- CdTe(110) with a Zr5Ge3(10-10) overlayer: r2SCAN+rVV10 with HSE06 band edges (remark: this method failed a lab check: a barrier's change between two metals on one substrate) n-type barrier height 0.118 eV, p-type barrier height 1.17 eV
- C24H18N6 (P-1), at 0.5 GPa: rVV10 (remark: doubtful: the gap is so narrow that the bands may be crossed or inverted) calculated smallest direct gap 0.176 eV
- chalcocyanite (CuSO4): HSE06+D3 calculated energy band gap 3.80 eV
- Cd4Te6O13Cl6 (P-1), arsenic interstitial: the study of a defect in DD-RSH-CAM (with r2SCAN+rVV10's lattice and size correction) E_C − E_D (DD-RSH-CAM) 2.71 eV, defect acceptor ionization energy E_A − E_V from DD-RSH-CAM 3.15 eV, distance of the deepest charge transition level from the closer band edge, calculated with DD-RSH-CAM 2.71 eV
- Ag2RuBr4F2 (C2/m): r2SCAN+rVV10 shifted to the HSE06 gap n_∞ 2.32, high-frequency dielectric constant ε_∞ 5.39, refractive index n (λ = 589 nm) 2.74, birefringence in the long-wavelength limit 0.240, birefringence at 589 nm 0.578, absorption threshold for vertical transitions at α = 1 μm⁻¹ 2.12 eV
- TaWC2 (Imm2): HISS calculated energy band gap 0.00 eV
- Sr8Sb5At (I-4): r2SCAN+rVV10 formation energy relative to the convex hull 0.0 meV atom⁻¹, crystal density 5.02 g/cm3, ΔH_f (incl. SOC) -1.335 eV per atom
- C12H18IN (P21): r2SCAN+rVV10 formation energy relative to the convex hull 126 meV atom⁻¹, cohesive energy (E_coh) 4.51 eV per atom, crystal density 1.65 g/cm3, ΔH_f (incl. SOC) -0.108 eV per atom
- C4H5ON2I (P-1): r2SCAN+rVV10 O-site V_zz 17.4 ×10²¹ V/m², EFG asymmetry parameter η at the O site 0.49, magnitude of C_Q(O) 10.8 MHz, max. NQR freq. (O) 3.09 MHz, I-site V_zz 116 ×10²¹ V/m², EFG asymmetry parameter η at the I site 0.03
- Ca2HfTiO6 (I4/m), +2.4% uniaxial strain along [100], other dimensions held: vdW-DF2 calculated smallest direct gap 2.698 eV
- MgSc2HfS6 (R3), holes: HSE06 with spin–orbit coupling maximum S²σ/τ at 300 K 6.9 ×10¹⁰ W/(m K² s), maximum S²σ/τ at 600 K 22 ×10¹⁰ W/(m K² s), maximum S²σ/τ at 900 K 37 ×10¹⁰ W/(m K² s)
- CaHI2 (C2/m): r2SCAN+rVV10 formation energy relative to the convex hull 20 meV atom⁻¹, cohesive energy (E_coh) 3.23 eV per atom, crystal density 3.66 g/cm3, ΔH_f (incl. SOC) -1.353 eV per atom
- Ta4Al2CN (P-3m1), (11-20) surface, 6.0 Å film: r2SCAN surface energy γ 2.67 J m⁻²
- (100)-oriented SrTiIr surface (P4/nmm), 10.7 Å film: r2SCAN surface energy γ 1.20 J m⁻²
- V3S4 (P63/m), at 300 K: r2SCAN median group velocity of heat-carrying phonons along the direction of highest thermal conductivity 2.5 km/s, median phonon scattering time for heat-carrying modes in the direction of best heat conduction 13 ps
- Ag2SiO3 (P212121): r2SCAN electron Fröhlich coupling constant 1.71, stabilisation energy of the electron polaron 68 meV, electron polaron mass 0.69 m₀, hole polaron coupling constant (Froehlich alpha) 4.10, hole polaron binding energy 169 meV, averaged LO-phonon energy E_LO 39 meV
- NaMgAs(101)/Sr2PdO3(101) stack: r2SCAN+rVV10 with HSE06 band edges valence band step from Sr2PdO3 to NaMgAs 1.01 eV, conduction band step from Sr2PdO3 to NaMgAs 0.74 eV
- ScCo4Si2 (P42/mnm): r2SCAN with spin–orbit coupling orbital moment μ_L of Co for spins parallel to the c axis 0.067 μ_B, local orbital moment on Co for spin quantisation along the a axis 0.054 μ_B
- Pb2O(CO3) (P212121), holes: HSE06 with spin–orbit coupling Seebeck coefficient α for a doping density of 1e+18/cm³ at 600 K 728 μV/K, Seebeck coefficient α for a doping density of 1e+19/cm³ at 600 K 530 μV/K, Seebeck coefficient α for a doping density of 1e+20/cm³ at 600 K 332 μV/K, Seebeck coefficient α for a doping density of 1e+21/cm³ at 600 K 145 μV/K
- Na2H2P2O6·6H2O (C2/c): r2SCAN+rVV10 and r2SCAN electron Fröhlich coupling constant 3.11, stabilisation energy of the electron polaron 230 meV, electron polaron mass 1.6 m₀, averaged LO-phonon energy E_LO 72 meV
- NaNiO2 (P21/c), +3% shear strain between [100] and [010]: r2SCAN frequency of the lowest Γ-point optical mode (negative values denote imaginary frequencies) 134.4 cm⁻¹
- ordered MgTe0.75Se0.25 (P-4m2), holes in the valence band: HSE06 with spin–orbit coupling Seebeck coefficient α for a doping density of 1e+18/cm³ at 900 K 706 μV/K, Seebeck coefficient α for a doping density of 1e+19/cm³ at 900 K 509 μV/K, Seebeck coefficient α for a doping density of 1e+20/cm³ at 900 K 316 μV/K, Seebeck coefficient α for a doping density of 1e+21/cm³ at 900 K 147 μV/K
- SrPtSn4 (Cmcm): r2SCAN minimum Pt–Sn interatomic distance 2.69 Å, d_NN(Sn–Sn) 3.16 Å, minimum Sr–Sn interatomic distance 3.35 Å
- CrSnSe2 (P1): r2SCAN calculated minimum direct band gap 0.86 eV, calculated band gap in the presence of spin-orbit coupling 0.65 eV
- Cu2HgSnSe2S2 (Fmm2): HSE06 with spin–orbit coupling intrinsic σ/τ along c at 300 K 3.8e-05 ×10¹⁸ per Ω m s, intrinsic σ/τ along c at 600 K 0.022 ×10¹⁸ per Ω m s, intrinsic σ/τ along c at 900 K 0.23 ×10¹⁸ per Ω m s
- YF3 (Pnma), Ge migration by the interstitial mechanism, orthorhombic, charge +4: r2SCAN [0 1 0] migration barrier 1.97 eV, upper bound for the barrier height of long-range 3-D migration 2.41 eV
- half-Heusler ZrNiSn (F-43m), indium substituting for tin: HSE06 acceptor ionization energy (0/-) 0.03 eV, (0/-) defect level below the bottom of the conduction band 0.55 eV
- ScTiAuGa (P4mm): PBEsol bulk elastic modulus 117 GPa
- LiHoS2 (R-3m): r2SCAN number of 5d electrons per holmium atom in filled states 1.8, number of 3p electrons per sulfur atom in filled states 4.9, occupied S 3p band centre relative to the VBM -1.81 eV
- 2H-WSe2 (P63/mmc), magnesium substituting for tungsten: DD-RSH-CAM (remark: further charges may be stable) zero-phonon line energy E_ZPL for capture of an electron by the defect with charge 0 1.17 eV, lattice relaxation energy for electron capture by the 0 charge state 0.06 eV, emission peak energy for radiative electron capture in charge state 0 1.11 eV, free-to-bound emission linewidth at 300 K (electron capture in charge state 0) 0.13 eV
- MnInF5 (C2/c): r2SCAN+U (remark: elastically unstable) second-order elastic constant C46 14.2 GPa
- CsCdRuBr6 (C2): r2SCAN+rVV10 shifted to the HSE06 gap refractive index n at 589 nm for polarisation normal to (100) 1.91, c-axis refractive index at 589 nm 2.22, refractive index at 589 nm for light polarized along b 2.58